[DFT (r2SCAN)] Ca2Ac3NpN6 in P-1, triclinic: magnetic polarization J = 0.11 T
[DFT (r2SCAN)] Ag2MnSnS4 in I-4: hull distance = 0.0 meV atom⁻¹, cohesion energy = 3.54 eV atom⁻¹, density ρ = 4.55 g/cm³, heat of formation with spin-orbit effects included = -0.531 eV atom⁻¹ [experimental value: Ag2MnSnS4 (agmantinite, orthorhombic, Pmn21): density = 4.574 g/cm³ (natural mineral, from X-ray cell)]
[DFT (r2SCAN)] K3NaCu2F9 in P-3m1, trigonal: magnetic moment per atom = 0.00 μB per atom
[DFT (r2SCAN)] Pd3Ge in Pm-3m, cubic, on the lattice of Pd3Sn: frequency of the lowest Γ-point optical mode (negative values denote imaginary frequencies) = -62.44 cm^-1
[DFT (r2SCAN)] Y5Tl3 in P6_3/mcm, hexagonal, (10-11) face, Y termination above YTl: vertical relaxation of surface yttrium (negative towards the centre of the slab) = -0.52 angstrom
[r2SCAN+rVV10 with HSE06 band edges] Ga7AlSb8 in F-43m, interstitial Sb: (1+/0) thermodynamic transition level above the valence band edge = 0.16 eV, (1+/0) thermodynamic transition level below the conduction band edge = 0.77 eV, (0/1-) thermodynamic transition level above the valence band edge = 0.69 eV, (0/1-) thermodynamic transition level below the conduction band edge = 0.24 eV
[DFT (r2SCAN)] SrMgAg4Sn2 in R-3m, rhombohedral: heat of formation = -0.21 eV atom⁻¹
[hybrid DFT (HSE06)] CdZn3S2Se2 in R3m, rhombohedral: Debye characteristic temperature from elastic data = 273.8 K